Simulation summary

With HSE06 hybrid DFT, we obtain for PtV7 in I4/mmm a lowest q = 0 optical phonon frequency ν_opt (minus sign if imaginary) of 123.6 cm⁻¹.
Calculations on CoHfP in P-6m2 with HSE06 hybrid DFT yield a lowest q = 0 optical phonon frequency ν_opt (minus sign if imaginary) of 90.15 cm⁻¹.
With DFT (PBEsol), we obtain for SnCuHf in P63mc (+1% uniaxial strain along [1-100]) a lowest q = 0 optical phonon frequency ν_opt (minus sign if imaginary) of 91.48 cm⁻¹.
With DFT (PBEsol), we obtain for ZnHg3PbS5 in R3m (on the lattice of CdHg3ZnS5) a lowest q = 0 optical phonon frequency ν_opt (minus sign if imaginary) of -28.30 cm⁻¹.
With HSE06 hybrid DFT, we obtain for D022 Pd3Nb (-1.5% biaxial strain in the (110) plane, other dimensions held) a lowest q = 0 optical phonon frequency ν_opt (minus sign if imaginary) of 154.3 cm⁻¹.
Calculations on orthorhombic NiGe (+2% uniaxial strain along [001]) with PET-OMAD-S (machine-learned potential) yield a lowest q = 0 optical phonon frequency ν_opt (minus sign if imaginary) of 99.04 cm⁻¹.
Calculations on Cu4Li2Pt in I4/mmm with MACE-MPA-0 (machine-learned potential) yield a lowest q = 0 optical phonon frequency ν_opt (minus sign if imaginary) of 51.72 cm⁻¹.
With MACE-MPA-0 (machine-learned potential), we obtain for Ga2CoNb in P4/mmm (-3% uniaxial strain along [100]) a lowest q = 0 optical phonon frequency ν_opt (minus sign if imaginary) of 121.9 cm⁻¹.
Calculations on HfCr2SiC4 in P3m1 with r2SCAN meta-GGA yield a lowest q = 0 optical phonon frequency ν_opt (minus sign if imaginary) of 85.34 cm⁻¹.
Calculations on AuRhTi4 in P4/mmm with MACE-MPA-0 (machine-learned potential) yield a lowest q = 0 optical phonon frequency ν_opt (minus sign if imaginary) of 79.33 cm⁻¹.
Calculations on LaAlCO in P63mc with PET-MAD-S 1.6 (machine-learned potential) yield a lowest q = 0 optical phonon frequency ν_opt (minus sign if imaginary) of 83.91 cm⁻¹.
Calculations on Ta2AgLiS6 in R3 with r2SCAN meta-GGA yield a lowest q = 0 optical phonon frequency ν_opt (minus sign if imaginary) of 47.80 cm⁻¹.
Calculations on Sr2Mg2SiGe in P4mm (-2.25% uniaxial strain along [110], other dimensions held) with PET-OMAD-S (machine-learned potential) yield a lowest q = 0 optical phonon frequency ν_opt (minus sign if imaginary) of 94.65 cm⁻¹.
With r2SCAN meta-GGA, we obtain for Zn6CdSe7 in R3m a lowest q = 0 optical phonon frequency ν_opt (minus sign if imaginary) of 25.55 cm⁻¹.
With PET-OMat-S (machine-learned potential), we obtain for CsRb3S2 in P-4m2 a lowest q = 0 optical phonon frequency ν_opt (minus sign if imaginary) of 35.15 cm⁻¹, a κ_l,avg (300 K) of 1.086 W m-1 K-1, a lattice thermal conductivity κ_⊥ (normal to c) at 300 K of 1.123 W m-1 K-1, a lattice thermal conductivity κ_L along c at 300 K of 1.012 W m-1 K-1 and an isotropic average of the lattice thermal conductivity tensor at 300 K in the absence of isotopic disorder of 1.087 W m-1 K-1.
With HSE06 hybrid DFT, we obtain for CrB-type YGe in Cmcm (+0.8% biaxial strain in the (001) plane) a lowest q = 0 optical phonon frequency ν_opt (minus sign if imaginary) of 107.8 cm⁻¹.